Simulation summary

When SnGeO4 (I41md) is calculated with PBEsol, the unit cell volume is 259.4 Å³ and the number of atoms in the cell is 24.
We ran HSE06 on potassium metavanadate (No. 57) and found that its conventional cell volume (Z = 4) is 325.8 Å³.
When Au2Na3 (No. 136) is calculated with r2SCAN, the unit cell volume (20 atoms) is 464.8 Å³ and the volume per atom is 23.24 Å³.
We ran r2SCAN+U on CrRbCl3 (No. 15) and found that its unit cell volume (40 atoms) is 1088 Å³.
When PbHgNaSb (No. 216) is calculated with LAK, the volume of the unit cell is 498.0 Å³ and the number of formula units Z is 4.
When L12 Ni3Ti is calculated with PBEsol, the conventional cell volume (Z = 1) is 45.04 Å³.
We ran r2SCAN on PbFCl-type lanthanum fluoride sulfide and found that its cell volume V is 114.6 Å³, its number of atoms in the cell is 6 and its volume per atom is 19.10 Å³.
When Ti4B2N (No. 11) is calculated with r2SCAN, the volume of the unit cell (Z = 2) is 160.4 Å³ and the volume per atom is 11.46 Å³.
When AlGaMo (No. 63) is calculated with r2SCAN, the volume of the conventional unit cell (Z = 4) is 181.0 Å³ and the volume per atom is 15.08 Å³.
When GaCs4I5 (No. 79) is calculated with PBEsol, the volume of the unit cell (20 atoms) is 1028 Å³.
We ran r2SCAN+rVV10 on SnHgCa (No. 186) and found that its volume of the unit cell is 154.9 Å³ and its number of formula units Z is 2.
When Hf2ZrTiO8 (Pmm2) is calculated with vdW-DF-cx, the volume of the conventional unit cell is 236.7 Å³, the number of atoms in the cell is 12 and the volume per atom is 19.72 Å³.